First-principles data

r2SCAN+rVV10 predicts that a self-trapped hole (STH) in orthorhombic AgVO3·H2O in Pnma has an EST of 0.59 eV, an energy level above the valence band maximum of 1.20 eV, an energy cost of the lattice distortion of 0.61 eV and a hopping barrier of 0.10 eV.
r2SCAN+rVV10 predicts that a small electron polaron in tetragonal AgAlHg2Te4 in I-42m (remark: no self-trapped carrier was found) has an EST of 0.00 eV.
r2SCAN predicts that a small electron polaron in orthorhombic Mg3S2Se in Immm (remark: no self-trapped carrier was found) has an EST of 0.00 eV.
r2SCAN predicts that a self-trapped hole (STH) in double perovskite La2O6TiZn has an EST of 0.32 eV, an energy level above the valence band maximum of 1.04 eV and an energy cost of the lattice distortion of 0.72 eV.